{"formula": "B4AlSb3As2", "sg": "Imm2", "xc": "DFT (r2SCAN)", "volume of the conventional unit cell (20 atoms) [Å³]": 361.7}